DFT results

Task: estimate the DFT (PBEsol) result for NiPt2Au9 (C2/m).
Answer: mean distance from Pt to its 12 nearest neighbours 2.807 Å and mean distance from Ni to its 12 nearest neighbours 2.798 Å

Q: What does r2SCAN meta-GGA give for the NaLi6Pb8Cl24(100) surface (C2, monoclinic)?
A: The surface energy is 0.07 J/m².

Q: What does r2SCAN+SOC give for Na5FeCl8 (Cmmm, orthorhombic)?
A: The magnetic anisotropy constant is 0.051 MJ/m³ and the magnetic anisotropy energy is 0.11 meV per magnetic atom.

Q: What does r2SCAN+rVV10 give for Rb3Nb2S11 (P21/c, monoclinic)?
A: The hole mass (along b) is 4.1 m_e and the hole mass (at 3° from c) is 9.5 m_e.

Q: What does r2SCAN meta-GGA give for BaThSb2 (I41/amd)?
A: The volume is 37.6 Å³ per atom.

Q: What does DD-RSH-CAM give for substitutional aluminum on the hafnium site (Al_{Hf}) in RbHfF5 (Cmce, orthorhombic)?
A: The transition level above valence band (0/-1) is 4.26 eV and the transition level below conduction band (0/-1) is 8.94 eV.

Task: estimate the r2SCAN meta-GGA result for Ba2Co12Si7 (P-6, hexagonal).
Answer: volume 13.5 Å³ per atom

Task: estimate the r2SCAN+rVV10 result for Y5IrTe4 (I4/mmm, tetragonal).
Answer: permittivity at 633 nm (ε1) 6.8 and permittivity at 633 nm (ε2) 3.8

Task: estimate the r2SCAN+rVV10 result for a-Zr0.67Sc0.21Hf0.12O0.78N0.75 (remark: a learned potential made the glass).
Answer: mean Born charge (Hf) 4.92 e, mean Born charge (N) -3.43 e, mean Born charge (O) -2.77 e, mean Born charge (Sc) 3.80 e and mean Born charge (Zr) 4.97 e

Q: What does r2SCAN meta-GGA give for Y2ZnS (Cmcm)?
A: The interband ε2 (3 eV) is 3.8 and the interband ε2 (5 eV) is 5.3.

Task: estimate the r2SCAN meta-GGA result for the 121Sb Mössbauer spectrum of CuSb (Cmcm).
Answer: isomer shift against InSb (Sb) -1.53 mm/s, quadrupole coupling (Sb) 10.85 mm/s, field gradient Vzz (Sb) -24.7 ×10²¹ V/m² and field gradient's asymmetry (Sb) 0.01

Q: What does r2SCAN meta-GGA give for CaIr3Si2 (Imma, orthorhombic)?
A: The absorption of a small sphere in water (400 to 700 nm) is 19 μm²/μm³ and the absorption of a small sphere in water (700 to 1350 nm) is 5.2 μm²/μm³.

Task: estimate the r2SCAN meta-GGA result for CoIr (P-6m2, hexagonal).
Answer: colour CIELAB (L*) 87, colour CIELAB (a*) -1, colour CIELAB (b*) 0.00 and colour CIELAB (C*) 1

Task: estimate the r2SCAN+rVV10 result for a neutral As vacancy in anti-Ruddlesden–Popper Ba4As2O (I4/mmm) (As-rich).
Answer: unrelaxed formation energy 3.99 eV

Task: estimate the r2SCAN meta-GGA result for CaZn4Ge2 (P2/m, monoclinic).
Answer: unscreened plasma energy of free electrons 5.65 eV, least unscreened plasma energy over polarisations 5.49 eV, lowest plasmon 13.74 eV, sunlight absorbed by an opaque piece 40 %, daylight through a 10 nm film 15 % and width of hyperbolic range 0.00 eV

Q: What does PET-OMat-S (machine-learned potential) give for TiTaCo2Si2 (Amm2, orthorhombic) (biaxial ε∥ = -3.6%, (010) plane)?
A: The lowest optical phonon at the zone centre (negative if imaginary) is 93.20 cm⁻¹.

Task: estimate the r2SCAN+rVV10 result for rhombohedral SrZrN2(10-14) covered by B2 YAg(110).
Answer: shortest distance across 2.29 Å and interface dipole 1.40 eV

Task: estimate the r2SCAN+rVV10 result for C10H6Cl6HgN2 (P-4b2, tetragonal).
Answer: electron effective mass 2.20 electron masses

Task: estimate the r2SCAN with HSE06 band edges result for substitutional bismuth on the zirconium site (Bi_{Zr}) in monoclinic zirconia (remark: further charges may be stable).
Answer: zero phonon line (electron capture at charge +1) 3.20 eV, relaxation energy (electron capture at charge +1) 0.95 eV, mean phonon energy (electron capture at charge +1) 76 meV, lower bound on the Huang Rhys factor (electron capture at charge +1) 12.4, classical barrier to nonradiative capture (electron capture at charge +1) 1.34 eV and emission peak if radiative (electron capture at charge +1) 2.26 eV

Task: estimate the HSEsol result for chromium aluminum carbide MAX phase (P63/mmc, hexagonal).
Answer: formation energy 0.05 eV per atom

Q: What does r2SCAN+U give for CoAl3O6 (R3)?
A: The bulk modulus is 259 GPa.

Q: What does r2SCAN+SOC give for Y2NBr2Cl (C2/m, monoclinic)?
A: The valence spin splitting is 0.00 meV, the valence spin splitting coefficient α is 0.00 eV Å, the conduction spin splitting is 0.00 meV and the conduction spin splitting coefficient α is 0.00 eV Å.

Q: What does r2SCAN+SOC give for C5H8N2O3 (P21, monoclinic)?
A: The r2SCAN gap with the coupling is 4.85 eV.

Task: estimate the HSE06 hybrid DFT result for interstitial Br in amorphous Ta2O5 (remark: this method missed its lab check; a learned potential made the glass).
Answer: standard deviation over sites of the vertical level above valence band (charge 0 to +1) 0.45 eV, standard deviation over sites of the vertical level above valence band (charge 0 to -1) 0.31 eV and standard deviation over sites of the vertical level above valence band (charge -1 to 0) 0.36 eV